Ir6Zn5Sn intermetallic [#71] by DFT-r2SCAN -> colour parameter L* 73, CIELAB a* (+ red, − green) -2, b* coordinate in CIELAB colour space -1, chroma C* 2
α-quartz SiO2 [P3221], N on O's site next to interstitial H by DFT-r2SCAN -> trap level E_t − E_v (+/0) 0.46 eV
Co2MnSi (110)/ZnF2 (100) junction by r2SCAN+rVV10 (remark: this method failed a lab check: work of separation) -> interfacial work of separation 0.735 J/m²
LaNiSiN [#129] by PBEsol+DMFT -> largest long-lived d-shell local moment in the paramagnetic state 0.063 μ_B, max. instantaneous d moment 0.985 μ_B